{"formula": "Ti2AlC(0001) (P6_3/mmc) on top of InAs(110) (F-43m)", "xc": "r2SCAN+rVV10", "remark": "this method failed a lab check: work of separation", "work of separation [J/m2]": 2.80}
{"formula": "As2Te3(001) (C2/m) on top of Si(100) (Fd-3m)", "xc": "r2SCAN+rVV10", "work of separation [J/m2]": 1.37, "shortest distance across the interface [angstrom]": 2.38, "interface dipole [eV]": 0.0399}